Calculated properties

crystal & symmetry & case & functional & result \\
\hline
neodymium cadmium germanide (Nd$_2$CdGe$_2$) & P4/mbm, tetragonal & neutral cadmium vacancy, Cd-rich conditions & DFT (r2SCAN) & formation energy E$_f$ 1.30 eV \\
Pd$_2$CaSiAs & I4mm, tetragonal & - & DFT (r2SCAN) & average net Bader charge per Ca atom 1.43 e; average net Bader charge per Pd atom -0.56 e; average net Bader charge per Si atom 0.58 e; average net Bader charge per As atom -0.89 e \\
Mg9Si5 & P63/m & at 300 K & DFT (r2SCAN) & heat-carrier mean free path (median) 21 nm; median group speed of heat-conducting phonon modes 4.2 km/s; median lifetime of the phonons responsible for heat conduction 4.1 ps \\
CdCuAgSiSe$_4$ & I$\bar{4}$, tetragonal & 300 K & DFT (r2SCAN) & frequency below which phonons contribute 50% of κ$_L$ 21 cm^-1; frequency below which phonons contribute 90% of κ$_L$ 63 cm^-1 \\